First-principles data

O$_6$SSr$_3$ (space group No. 2) / r2SCAN / volume of the unit cell (Z = 8): 1270 Å³
lithium tantalum oxide Li$_3$TaO$_4$ (space group No. 13) / r2SCAN / volume of the unit cell (48 atoms): 446.4 Å³
sodium silver aluminum fluoride NaAgAl$_2$F$_8$ (space group No. 14) / HSE06 / volume of the unit cell (Z = 2): 293.0 Å³
Hf-V-Al compound HfV$_2$Al$_4$ (space group No. 139) / PET-OMat-S (machine-learned potential) / volume of the conventional unit cell (Z = 2): 220.9 Å³